Q: What does r2SCAN+U give for LiMn2(P2O7)2 (P1)?
A: The opposite-spin valence band edge below the VBM is 0.79 eV and the CBM offset between the two spin channels is 1.67 eV.

Q: What does r2SCAN+rVV10 give for C$_{30}$H$_{26}$Cu$_{3}$N$_{4}$O$_{10}$ (P-1)?
A: The opposite-spin valence band edge below the VBM is 0.06 eV and the CBM offset between the two spin channels is 0.26 eV.

Q: What does r2SCAN+U give for Cu3Mn5Cl16 (Cm)?
A: The opposite-spin valence band edge below the VBM is 0.15 eV and the CBM offset between the two spin channels is 0.03 eV.